RhBi₃ in Im3̄ by r2SCAN+rVV10 -> cell volume (32 atoms) 902.4 Å³
Cs₃BC₇ in C222₁ by r2SCAN+rVV10 -> unit-cell volume 1389 Å³, number of formula units Z 4
Cu₂SiS₃ in Imm2 by r2SCAN -> unit-cell volume (12 atoms) 209.3 Å³
CaLaFe₂O₆ in Fm3̄m by MACE-MPA-0 (machine-learned potential) -> unit cell volume 474.4 Å³, number of atoms in the cell 40